DFT results

| compound | space group | theory | optical reflectivity R at 450 nm [%] | optical reflectivity R at 550 nm [%] | optical reflectivity R at 633 nm [%] | optical reflectivity R at 650 nm [%] |
|---|---|---|---|---|---|---|
| GaMgPd14 | P4/mmm, #123 | r²SCAN | 61 | 66 | 69 | 69 |
| Ag2CuMg8 | C2/m, #12 | r²SCAN | 81 | 80 | 82 | 82 |
| Cd2O7Re2 | Fd-3m, #227 | r²SCAN | 16 | 10 | 20 | 24 |
| Pt3Cu4Zn | Immm | r²SCAN | 61 | 66 | 67 | 67 |
| Co3GaGe2 | P6/mmm, #191 | r²SCAN | 43 | 49 | 53 | 54 |
| Al2Cu3NiZr2 | P3m1, #156 | r²SCAN | 50 | 49 | 47 | 47 |
| Co3Ti2V | P-3m1, #164 | r²SCAN | 54 | 50 | 48 | 48 |
| InLi6Tl3 | P21/m, #11 | r²SCAN | 84 | 83 | 81 | 81 |